Calculated properties

| Compound | Space group | Method | Formation energy relative to the convex hull [meV per atom] | Cohesive energy [eV per atom] | Total density of states (TDOS) at E$_{F}$ [per eV per atom] | Sommerfeld constant without mass enhancement [mJ/(mol K²)] | Density [g/cm³] | Formation energy with SOC [eV per atom] |
|---|---|---|---|---|---|---|---|---|
| Hf$_{2}$MoNi | Fm-3m, #225 | r²SCAN | 92 | 5.98 | 0.48 | 4.48 | 12.59 | -0.238 |
| CsYbInSe3 | Cmcm | r²SCAN+rVV10 | 55 | 3.78 | 0.54 | 7.62 | 5.66 | -1.477 |